formula  space group  functional  result
Sc2CuGa9  P4/mmm  DFT-r2SCAN  electrons per atom (filled shells, Sc 3d) 2.1; band centre from the Fermi level (filled shells, Sc 3d) -2.36 eV; electrons per atom (filled shells, Cu 3d) 9.7; band centre from the Fermi level (filled shells, Cu 3d) -3.68 eV; electrons per atom (filled shells, Ga 4s) 1.1; band centre from the Fermi level (filled shells, Ga 4s) -6.43 eV
Tl3Ca2HgF9  P-3m1, No. 164  DFT-r2SCAN  electrons per atom (filled shells, Tl 6s) 1.9; band centre from the valence band top (filled shells, Tl 6s) -2.05 eV; electrons per atom (filled shells, Tl 6p) 0.4; band centre from the valence band top (filled shells, Tl 6p) -2.22 eV; electrons per atom (filled shells, Hg 5d) 9.9; band centre from the valence band top (filled shells, Hg 5d) -3.38 eV
SrMgPtGa2  Imm2, No. 44  DFT-r2SCAN  electrons per atom (filled shells, Pt 5d) 9.3; band centre from the Fermi level (filled shells, Pt 5d) -3.31 eV; electrons per atom (filled shells, Ga 4s) 1.4; band centre from the Fermi level (filled shells, Ga 4s) -6.28 eV; electrons per atom (filled shells, Ga 4p) 2.6; band centre from the Fermi level (filled shells, Ga 4p) -2.54 eV
La4Ni2Hg3  P2/m, No. 10  DFT-r2SCAN  electrons per atom (filled shells, Hg 5d) 9.8; band centre from the Fermi level (filled shells, Hg 5d) -7.60 eV
BaCuScTe2S  Cmcm  r2SCAN+rVV10  electrons per atom (filled shells, Ba 5p) 6.0; band centre from the valence band top (filled shells, Ba 5p) -13.51 eV; electrons per atom (filled shells, Cu 3d) 9.8; band centre from the valence band top (filled shells, Cu 3d) -2.30 eV; electrons per atom (filled shells, Sc 3d) 1.7; band centre from the valence band top (filled shells, Sc 3d) -2.75 eV
AgBi3S5  C2/m, No. 12  DFT-r2SCAN  electrons per atom (filled shells, Ag 4d) 9.8; band centre from the valence band top (filled shells, Ag 4d) -3.20 eV; electrons per atom (filled shells, Bi 6s) 2.0; band centre from the valence band top (filled shells, Bi 6s) -10.55 eV; electrons per atom (filled shells, Bi 6p) 2.2; electrons per atom (filled shells, S 3p) 4.7
Cd(SO2)2(AsF6)2  Fdd2, No. 43  DFT-r2SCAN  electrons per atom (filled shells, Cd 4d) 10; band centre from the valence band top (filled shells, Cd 4d) -5.80 eV; electrons per atom (filled shells, As 4s) 0.6; band centre from the valence band top (filled shells, As 4s) -9.39 eV; electrons per atom (filled shells, As 4p) 0.9; band centre from the valence band top (filled shells, As 4p) -5.46 eV
Cs2EuV4O12  P4/mmm, No. 123  DFT-r2SCAN  electrons per atom (filled shells, Cs 5p) 5.9; band centre from the Fermi level (filled shells, Cs 5p) -8.97 eV; electrons per atom (filled shells, Eu 5d) 0.8; band centre from the Fermi level (filled shells, Eu 5d) -5.76 eV; electrons per atom (filled shells, Eu 4f) 6.7; band centre from the Fermi level (filled shells, Eu 4f) -0.47 eV
La10Bi3Te3  P-62m, No. 189  r2SCAN+rVV10  electrons per atom (filled shells, La 5d) 2.3; band centre from the Fermi level (filled shells, La 5d) -1.63 eV; electrons per atom (filled shells, La 4f) 0.1; band centre from the Fermi level (filled shells, La 4f) -1.60 eV; electrons per atom (filled shells, Bi 6s) 1.5; band centre from the Fermi level (filled shells, Bi 6s) -10.94 eV
Gd2Fe2I  P6_3/mmc, No. 194  DFT-r2SCAN  electrons per atom (filled shells, I 5p) 5.3; band centre from the Fermi level (filled shells, I 5p) -4.94 eV
Sc3Fe7Ga2  R-3m, No. 166  DFT-r2SCAN  electrons per atom (filled shells, Ga 4p) 2.6; band centre from the Fermi level (filled shells, Ga 4p) -3.31 eV
Ag3PtRh3O8  C2/m, No. 12  DFT-r2SCAN  electrons per atom (filled shells, O 2p) 4.9; band centre from the valence band top (filled shells, O 2p) -4.95 eV
Ba3La2YTe6  C2/m  r2SCAN+rVV10  electrons per atom (filled shells, Ba 5p) 6.0; band centre from the Fermi level (filled shells, Ba 5p) -14.68 eV; electrons per atom (filled shells, La 5d) 2.2; electrons per atom (filled shells, La 4f) 0.2; band centre from the Fermi level (filled shells, La 4f) -2.51 eV; electrons per atom (filled shells, Y 4d) 2.0
SrBi2Cu2O4Se2  I4/mmm, No. 139  r2SCAN+rVV10  electrons per atom (filled shells, O 2p) 5.0; band centre from the Fermi level (filled shells, O 2p) -1.98 eV; electrons per atom (filled shells, Se 4p) 4.7; band centre from the Fermi level (filled shells, Se 4p) -3.05 eV
Rb2SrBr4  Pbam  r2SCAN+rVV10  electrons per atom (filled shells, Rb 4p) 6.0; band centre from the valence band top (filled shells, Rb 4p) -8.81 eV; electrons per atom (filled shells, Br 4p) 5.8; band centre from the valence band top (filled shells, Br 4p) -0.76 eV
Hf4AlC2  Cmcm, No. 63  DFT-r2SCAN  electrons per atom (filled shells, Hf 5d) 2.9; band centre from the Fermi level (filled shells, Hf 5d) -2.51 eV; electrons per atom (filled shells, Al 3p) 2.4; band centre from the Fermi level (filled shells, Al 3p) -2.20 eV; electrons per atom (filled shells, C 2p) 3.3; band centre from the Fermi level (filled shells, C 2p) -3.19 eV